* Ag$_{15}$BCd$_{8}$Ge$_{8}$Se$_{32}$ (P1): HSEsol volume 25.1 Å³/atom